Ga27SiAs26 [F-43m] / r²SCAN / net moment: 0.00 μB/formula unit
Ca2FeO3Cl [P4/nmm] / PBE+D3(BJ) (remark: other calculations of this phase find no net moment) / net moment: 4.21 μB/formula unit
TiTaMg2 [P4/mmm] / HISS (remark: another spin order may be lower) / net moment: 1.22 μB/formula unit
Cu6RuPdN2 [P4/mmm] / r²SCAN (remark: another spin order may be lower) / net moment: 1.98 μB/formula unit
CdPaPuO6 [P42nm] / r2SCAN+U / net moment: 3.00 μB/formula unit
RhAgP2O8 [C2/m] / BEEF-vdW / net moment: 0.43 μB/formula unit
MgB2C2 [Pbcn] / GGA-PBE / net moment: 0.00 μB/formula unit
Sc2Cr2Fe2O9 [Pbam] / PBE+U / net moment: 0.00 μB/formula unit
wulfenite (PbMoO4) [I4_1/a] / r²SCAN / net moment: 0.00 μB/formula unit
EuSe2 [I4/mmm] / OFR2 (remark: another spin order may be lower) / net moment: 6.35 μB/formula unit
NaPd [P6_3/mmc] / r²SCAN / net moment: 0.00 μB/formula unit
PdAu2Ga3 [Pmc21] / r²SCAN / net moment: 0.00 μB/formula unit
YAgSn [F-43m] / r²SCAN / net moment: 0.00 μB/formula unit
LuCo2Al3 [P6/mmm] / r²SCAN / net moment: 0.00 μB/formula unit
Si2H5Cl3 [P-1] / r2SCAN+D4 / net moment: 0.00 μB/formula unit
CaNiF3 [Pm-3m] / GGA-PBEsol (remark: another spin order may be lower) / net moment: 1.23 μB/formula unit